Simulation summary

| Formula | Symmetry | Case | Functional | Remark | Result |
|---|---|---|---|---|---|
| La4GaSbO | Cmcm | - | r2SCAN+rVV10 | - | magnetic polarization J 0.087 T; DOS spin polarization at E<sub>F</sub> 32 % |
| nickel vanadium oxide NiVO<sub>4</sub> | C2/m, No. 12 | at 600 K | r2SCAN+U | - | a-axis lattice thermal conductivity 5.7 W m⁻¹ K⁻¹; lattice thermal conductivity κ<sub>l</sub> in the b direction 6.1 W m⁻¹ K⁻¹; c-axis lattice thermal conductivity 3.2 W m⁻¹ K⁻¹ |
| Ge | P4<sub>2</sub>/mnm, No. 136 | - | r2SCAN + SOC | - | valence-band spin splitting Δ<sub>v</sub> 0.00 meV; k-linear spin-splitting coefficient of the valence band 0.00 eV Å; spin splitting Δ<sub>CB</sub> 0.00 meV; SOC-induced spin-splitting parameter α (conduction band) 0.00 eV Å |
| CuVO3 | Cm | - | r²SCAN | - | minimum optical phonon frequency ω<sub>min</sub> at the Γ point (imaginary modes negative) 105.5 cm-1 |
| potassium copper chromium chloride KCu<sub>2</sub>CrCl<sub>8</sub> | P-1, No. 2 | - | r2SCAN+U+rVV10 | - | electric field gradient V<sub>zz</sub> at K -1.40 ×10²¹ V/m²; electric field gradient asymmetry η at the potassium nucleus 0.96; magnitude of the K quadrupole coupling constant 2.05 MHz; highest zero-field quadrupole resonance frequency of the K nuclei 1.17 MHz; electric field gradient V<sub>zz</sub> at Cu -15.8 ×10²¹ V/m²; electric field gradient asymmetry η at the copper nucleus 0.02 |
| potassium vanadium oxide K<sub>3</sub>V<sub>5</sub>O<sub>14</sub> | P31m, No. 157 | - | at 0 K, r2SCAN+rVV10 | - | largest clamped electro-optic coefficient 15.47 pm/V; clamped Pockels figure of merit n³r maximised over direction 122.1 pm/V; largest clamped electro-optic figure of merit n³r/ε with ε along the field 8.77 pm/V |
| lithium ytterbium fluoride LiYbF<sub>4</sub> | I4<sub>1</sub>/a, No. 88 | - | r²SCAN | - | magnetic polarization J 0.17 T |
| P-6m2 TaN(11-20) on C2/m NiPS3(001) | - | - | r2SCAN+rVV10 | - | shortest nearest-neighbour distance across the interface 2.49 Å; interface dipole potential -0.21 eV |
| indium neptunium fluoride InNp<sub>2</sub>F<sub>8</sub> | C2/m, No. 12 | - | r²SCAN | - | calculated band gap in the semiconducting spin channel 3.79 eV |
| ScInCdAl | Pmmm | - | PET-MAD-S 1.6 (machine-learned potential) | without LO-TO splitting | top zone-centre optical mode 258 cm-1 |
| La<sub>3</sub>GeTe<sub>2</sub> | C2/c, No. 15 | - | r2SCAN+rVV10 | - | calculated energy gap 0.00 eV |
| Pna2<sub>1</sub> ZnSiN<sub>2</sub>(100) deposited on I4<sub>1</sub>/amd CaCrO<sub>4</sub>(110) | - | - | r2SCAN+rVV10 | - | interfacial work of separation 1.13 J/m^2; shortest nearest-neighbour distance across the interface 1.70 Å; interface dipole potential 0.427 eV |
| MgSnP2 | I-42d | +2.4% uniaxial strain along [110] | r²SCAN | - | E<sub>strained</sub> − E<sub>unstrained</sub> 3.256 meV atom⁻¹; uniaxial normal stress (compression negative) 1.723 GPa |
| KTaO3 | Pnma | at 3 GPa | r²SCAN | - | hole eff. mass (directional harmonic avg.) 2.300 mₑ |
| (001)-oriented LiOH surface | P4/nmm, No. 129 | - | r²SCAN | - | valence band maximum below the vacuum level 5.26 eV |
| magnesium gold boride MgAu<sub>3</sub>B | Amm2, No. 38 | - | HSE06 | - | V/N 16.5 Å³ per atom |
| brownmillerite-type Ca<sub>2</sub>FeGaO<sub>5</sub> | - | at 600 K | r2SCAN+U | - | a-axis lattice thermal conductivity 2.0 W m⁻¹ K⁻¹; lattice thermal conductivity κ<sub>l</sub> in the b direction 2.3 W m⁻¹ K⁻¹; c-axis lattice thermal conductivity 2.2 W m⁻¹ K⁻¹ |
| SrI2 | Pbca | (310) surface | r2SCAN+rVV10 | - | surface energy 0.32 J/m^2 |
| Ge<sub>11</sub>Te<sub>71</sub>Se<sub>18</sub> glass (at.%) | - | - | r2SCAN+rVV10 | a learned potential made the glass | density 5.352 g/cc; elastic modulus (E) 19.200 GPa; mean coordination 2.340; mean nearest-neighbour bond distance 2.681 Å; formation energy per atom 0.045 eV per atom |
| In0.625Al0.375As/InP on In0.5625Ga0.4375As(001) | - | - | HSE06 + SOC | - | conduction band offset of InP with respect to In<sub>0.625</sub>Al<sub>0.375</sub>As -0.048 eV; valence band offset of In<sub>0.625</sub>Al<sub>0.375</sub>As with respect to InP 0.268 eV; calculated energy gap of In<sub>0.625</sub>Al<sub>0.375</sub>As 1.145 eV; calculated energy gap of InP 1.365 eV |
| B<sub>2</sub>NP | P3m1, No. 156 | - | PET-OMat-S (machine-learned potential) | doubtful: it includes the strain energy of another functional's geometry | heat of formation 0.07 eV per atom |
| Ba<sub>2</sub>PdSn intermetallic | R3m, No. 160 | - | r2SCAN+rVV10 | - | width of the photon-energy range with hyperbolic dispersion 0.00 eV; mean imaginary dielectric constant ε₂ due to interband transitions at wavelengths of 800 to 2500 nm 23 |
| Ru<sub>3</sub>Rh intermetallic | Pmm2, No. 25 | on the lattice of Ru3Co | LAK | - | DOS within ~0.2 eV of E<sub>F</sub> 0.791 states/eV per atom; ⟨v<sub>F</sub>⟩ 5.617 10⁵ m/s |
| O<sub>66.67</sub>Sn<sub>33.33</sub> glass | - | point defect H<sub>i</sub>, mean over sites, Fermi level at the valence band's top, against H2 molecules | HSE06 | this method failed its lab check; a learned potential made the glass | defect formation energy (q = +1) -3.64 eV |
| Sb<sub>2</sub>Te<sub>3</sub> | C2/m, No. 12 | - | r2SCAN + SOC | The undoped crystal's own electrons and holes change the coefficient by 10 μV/K or more up to 10¹⁹ per cm³ at 600 K and up to 10²⁰ at 900 K, and the second set's often at heavier doping and lower temperature too. Those values, of which some even have their sign reversed, hang on the gap, and on giving electrons and holes the same relaxation time. r2SCAN usually makes a gap too narrow. HSE06 gives these bands a gap of 0.38 eV | S (undoped, 300 K) -3 μV/K; S (undoped, 600 K) -39 μV/K; S (undoped, 900 K) -44 μV/K |
| gadolinium yttrium oxide Gd<sub>5</sub>Y<sub>3</sub>O<sub>12</sub> | I2<sub>1</sub>2<sub>1</sub>2<sub>1</sub>, No. 24 | at 600 K | r²SCAN | - | force from third-order IFCs as % of that from second-order IFCs at classical thermal displacements 20; percent of heat-carrying phonon scattering due to four-phonon processes 4; 100 × κ<sub>C</sub>/(κ<sub>P</sub> + κ<sub>C</sub>) 16 |
| Ti<sub>5</sub>NiIr<sub>4</sub> intermetallic | P4/mmm, No. 123 | - | r²SCAN | - | plasma frequency 4.58 eV; RMS Fermi velocity 3.54 ×10⁵ m/s; figure of merit ρ<sub>0λ</sub> 9.15 ×10⁻¹⁶ Ω m²; lowest plasma frequency ω<sub>p</sub> 4.55 eV; largest principal value of ω<sub>p</sub> 4.60 eV; ρλ along the most favorable axis 8.87 ×10⁻¹⁶ Ω m² |
| gold silicide Au<sub>3</sub>Si | Pmmn, No. 59 | - | r²SCAN | - | imaginary part of the interband dielectric function at 0.5 eV 56; imaginary part of the interband dielectric function at 0.75 eV 59; imaginary part of the interband dielectric function at 1 eV 59; imaginary part of the interband dielectric function at 1.25 eV 47; imaginary part of the interband dielectric function at 1.5 eV 37; imaginary part of the interband dielectric function at 2 eV 20 |
| Ti4NiInN2 | P-6m2 | - | r²SCAN | - | mean imaginary dielectric constant ε₂ due to interband transitions at wavelengths of 800 to 2500 nm 35 |
| calcium hafnium oxide Ca<sub>2</sub>Hf<sub>7</sub>O<sub>16</sub> | R-3, No. 148 | point defect Ca<sub>Hf</sub>, site 18f at 0.0 0.37 0.89 | r2SCAN with HSE06 band edges | further charges may be stable | zero-phonon line for electron capture in charge state -1 4.58 eV; Franck-Condon shift d<sub>FC</sub> for capture of an electron by a center of charge -1 1.34 eV; mean phonon energy of the q → q − 1 electron-capture transition with q = -1 54 meV; lower bound to the Huang-Rhys S factor for electron capture at a centre in charge state -1 24.7; classical barrier for nonradiative electron capture in the -1 charge state 1.96 eV; emission peak energy for radiative electron capture in charge state -1 3.24 eV |
| Ba2LaTaO6 | C2/m | - | r2SCAN+D3(BJ) | - | V/N 16.0 Å³ per atom |
| LaIr<sub>2</sub>Al<sub>3</sub> intermetallic | Cmcm, No. 63 | - | r²SCAN | - | La 5d PDOS per atom integrated over occupied states 2.2; occupied La 5d band centre relative to E<sub>F</sub> -2.32 eV; La 4f PDOS per atom integrated over occupied states 0.2; occupied La 4f band centre relative to E<sub>F</sub> -1.73 eV; Ir 5d PDOS per atom integrated over occupied states 8.2; occupied Ir 5d band centre relative to E<sub>F</sub> -3.05 eV |